DFT results

Compound  Space group  System  Functional  Remark  Binding energy of an extra chlorine atom to the host lattice [eV]
Ir2Ge5  C2/c  interstitial Cl  r²SCAN  with the framework broken  -1.27